triclinic Cu5 O4 (space group P-1)
functional: r2SCAN+U
E_hull (compound itself excluded from the hull): 43 meV atom⁻¹

monoclinic Cs2 Ge1 S4 (space group C2/m)
functional: r2SCAN+rVV10
vibrational Helmholtz free energy at 50 K: 31 meV atom⁻¹
vibrational Helmholtz free energy at 100 K: 24 meV atom⁻¹
vibrational Helmholtz free energy at 200 K: 0.0 meV atom⁻¹
vibrational Helmholtz free energy at 298 K: -35 meV atom⁻¹
vibrational Helmholtz free energy at 600 K: -185 meV atom⁻¹
vibrational Helmholtz free energy at 1000 K: -442 meV atom⁻¹

hexagonal K1 Sb1 Zn1 (space group P6_3/mmc), at a temperature of 300 K
functional: r2SCAN+rVV10
median group velocity vg of the heat carriers in the direction of maximum thermal conductivity: 1.8 km s⁻¹
τ_median of heat carriers along the axis of largest κ: 10 ps

monoclinic Al4 Ga1 N5 (space group P2_1)
functional: r2SCAN
theoretical lowest direct bandgap: 4.28 eV

WZ gallium arsenide
functional: r2SCAN
rms vibrational amplitude of gallium in the c direction at 298 K: 0.091 angstrom
r.m.s. amplitude of thermal vibration of Ga transverse to the c-axis at T = 298 K: 0.090 angstrom
rms vibrational amplitude of arsenic in the c direction at 298 K: 0.082 angstrom
r.m.s. amplitude of thermal vibration of As transverse to the c-axis at T = 298 K: 0.083 angstrom

monoclinic Ac2 Co1 Cu1 O6 (space group C2/m)
functional: r2SCAN+U
volume per atom: 12.2 A^3/atom

trigonal Se1 Si1 Zn1 (space group P3m1)
functional: PBEsol
lowest optical phonon frequency at Γ (imaginary shown as negative): 91.83 cm-1

tetragonal mercurous fluoride (HgF) (space group I4/mmm)
functional: LDA
lowest optical phonon frequency at Γ (imaginary shown as negative): 26.98 cm-1

tetragonal Ga2 Mn1 Zn1 (space group P4/mmm)
functional: r2SCAN
average interband contribution to Im(ε) in the 800–2500 nm range: 42

rhombohedral Cl8 Cs1 Cu2 Pt1 (space group R-3)
functional: r2SCAN+U+rVV10
magnitude of the Cu spin magnetic moment with spin-orbit coupling: 0.31 μB
total spin moment (SOC included): 1.00 μB per formula unit

orthorhombic B4 Mn3 Mo1 W2 (space group Amm2), (113) face
functional: r2SCAN
surface energy γ: 2.99 J m⁻²

monoclinic O6 Se1 Sr3 (space group P2_1/c), at a temperature of 300 K
functional: r2SCAN
lattice thermal conductivity along the a axis within a single 100 nm grain: 1.4 W/(m·K)
κL along b in a single 100 nm grain: 1.4 W/(m·K)
single-grain lattice thermal conductivity κl (c axis, 100 nm grain): 1.5 W/(m·K)

cubic O6 Ru1 Sr2 Ta1 (space group Fm-3m)
functional: r2SCAN
elastic shear modulus: 78.9 GPa
Young's modulus of elasticity: 208 GPa
Poisson ratio: 0.32
mass density: 7.27 g cm⁻³
B: 192 GPa
universal anisotropy index (5G_V/GR + KV/KR − 6): 0.30

NbIr4Al5 (space group P4/mmm)
functional: r2SCAN
elastic stiffness C11: 407 GPa
elastic stiffness C12: 127 GPa
elastic stiffness C13: 152 GPa
elastic stiffness C33: 320 GPa
elastic stiffness C44: 143 GPa
elastic stiffness C66: 113 GPa

orthorhombic Ag1 Cl4 Cu2 Rb1 (space group I222)
functional: r2SCAN+rVV10
Pugh's ratio B/G: 2.65
longitudinal wave velocity: 2.66 km s⁻¹
S-wave velocity VS: 1.33 km s⁻¹
mean sound speed: 1.49 km s⁻¹
Debye temperature TD: 152 K
κph,min: 0.35 W/(m·K)

monoclinic niobium pentafluoride (NbF5) (space group C2/m)
functional: r2SCAN+rVV10
mean atoms-in-molecules (AIM) basin volume for Nb: 8.7 Å3
mean atoms-in-molecules (AIM) basin volume for F: 14.2 Å3